{"compound": "trigonal AlCaIO6(0001)", "space_group": "P312", "method": "DFT (r2SCAN)", "surface energy [J m-2]": 1.09}
{"compound": "trirutile Ta2CoO6(111)", "method": "DFT (r2SCAN)", "surface energy [J m-2]": 1.27}
{"compound": "orthorhombic InFe3(100)", "space_group": "Pmmn", "method": "DFT (r2SCAN)", "surface energy [J m-2]": 1.54}
{"compound": "SrCaZnSbAs", "space_group": "Cmc21", "system": "(010) surface, ending in Sr over As", "method": "r2SCAN+rVV10", "surface energy [J m-2]": 1.03}
{"compound": "tetragonal AlTi3(100)", "space_group": "I4/mmm", "system": "film thickness 5.9 Å", "method": "PET-MAD-S 1.6 (machine-learned potential)", "surface energy [J m-2]": 2.05}
{"compound": "spinel Sc2ZnS4(100)", "method": "DFT (r2SCAN)", "surface energy [J m-2]": 0.70}
{"compound": "trigonal In2ZnY3(0001)", "space_group": "P-3m1", "method": "DFT (r2SCAN)", "surface energy [J m-2]": 1.12}
{"compound": "A15 AlNb3(100)", "method": "DFT (r2SCAN)", "surface energy [J m-2]": 2.22}
{"compound": "CeTeCl", "space_group": "P4/nmm", "system": "(100) surface, 6.6 Å film", "method": "DFT-PBEsol", "surface energy [J m-2]": 0.48}
{"compound": "orthorhombic Fe2GeO5(010)", "space_group": "Pbam", "method": "DFT (r2SCAN)", "surface energy [J m-2]": 0.91}
{"compound": "hexagonal PdLaP(11-20)", "space_group": "P6_3/mmc", "system": "film thickness 6.3 Å", "method": "hybrid DFT (HSE06)", "remark": "doubtful: it includes the strain energy of another functional's geometry", "surface energy [J m-2]": 1.32}
{"compound": "rhombohedral Rh2PtNiO6(01-12)", "space_group": "R3", "method": "r2SCAN+U", "remark": "may be polar", "surface energy [J m-2]": 1.55}